Computed values

Ag2 Mg1 S4 Ti1 (space group No. 82) (calculated at 300 K) was studied in r2SCAN, where its median free path (heat carriers) equals 12 nm, its median speed (heat carriers) equals 1.5 km/s and its median lifetime (heat carriers) equals 6.7 ps.
Br8 Pa2 Se1 (space group No. 12) was studied in r2SCAN+rVV10, where its energy above hull equals 63 meV/atom, its cohesive energy equals 4.06 eV/atom, its density equals 4.47 g/cm³ and its formation energy with spin-orbit coupling equals -1.504 eV/atom.
Within r2SCAN, Ruddlesden–Popper Na₂La₂Ti₃O₁₀ is found to have a quadrupole coupling size (La) of 11.4 MHz and a highest NQR line (La) of 2.43 MHz.
Within r2SCAN, Ag1 Ga1 Mg2 Te4 (space group No. 121) is found to have a calculated smallest direct gap of 1.730 eV.